DFT results

| formula | symmetry | method | remark | result |
|---|---|---|---|---|
| Zr3TiO8 | Amm2 | rigid-ion Morse (force field) | doubtful | conventional cell volume 258.8 Å³; number of formula units Z 2 |
| Ba₃CaTa₄Ir₄ | I4mm | PET-OMat-S (machine-learned potential) | - | cell volume V 664.2 Å³; number of formula units Z 2 |
| NbRuMo2 | Imm2 | BEEF-vdW | - | volume of the conventional unit cell 127.8 Å³; number of atoms in the cell 8 |
| ZnGa₄P₄S | R3m | DFT (r2SCAN) | - | unit-cell volume (hexagonal axes, Z = 3) 604.8 Å³; volume per atom 20.16 Å³ |